DFT results

Within r2SCAN, Y₂CuO₄ (Cmce) is found to have a unit cell volume of 349.7 Å³ and a number of atoms in the cell of 28. Within HSE06, B2 CoZr (Pm3̄m) (remark: not the ground state) is found to have a unit cell volume (Z = 1) of 34.08 Å³. hexagonal perovskite CsMgCl₃ was studied in r2SCAN, where its unit cell volume equals 283.5 Å³ and its number of formula units Z equals 2. Within PBE, CuInF₄ (Cmmm) is found to have a unit cell volume (Z = 2) of 176.1 Å³. Within r2SCAN, PrMn2Si2 (I4/mmm) is found to have a unit cell volume of 180.5 Å³ and a number of formula units Z of 2. Within r²SCAN+rVV10, K₂PbTe₂ (Cmc2₁) is found to have a unit cell volume (20 atoms) of 761.4 Å³ and a volume per atom of 38.07 Å³. Within SevenNet-l3i5 (machine-learned potential), SrMnBi₂ (I4̄m2) is found to have a unit cell volume of 486.7 Å³ and a number of formula units Z of 4. Within r2SCAN, Pb₂Sb₂O₇ (C2/m) is found to have a unit cell volume (22 atoms) of 404.0 Å³. LuFe2P2 (I4/mmm) was studied in r2SCAN, where its unit cell volume (Z = 2) equals 131.4 Å³. K2AcSbTe4 (P2/m) was studied in PBEsol, where its unit cell volume equals 300.7 Å³ and its number of formula units Z equals 1. Pb₆TeO₁₂ (R3) was studied in r2SCAN, where its unit cell volume (hexagonal axes) equals 856.7 Å³ and its number of atoms in the cell equals 57. Mg4GeS6 (Cc) was studied in r2SCAN, where its unit cell volume equals 972.4 Å³ and its number of formula units Z equals 4. Within r2SCAN, Mg₂Co₅B₄ (Fmmm) is found to have a unit cell volume of 447.5 Å³, a number of formula units Z of 4 and a volume per atom of 10.17 Å³. Ta₄V₅ (I4/mmm) was studied in r2SCAN, where its unit cell volume (Z = 2) equals 278.2 Å³. TaNbP₂ (Imm2) was studied in PW91, where its unit cell volume (8 atoms) equals 128.3 Å³. Sr₂Pt (Fm3̄m) was studied in r2SCAN, where its unit cell volume equals 397.3 Å³ and its number of formula units Z equals 4.